RbInO2(10-14) [R-3m]; the study of adsorption in HSE06 (starting from r2SCAN's structures); adsorption energy of CO by HSE06: -0.87 eV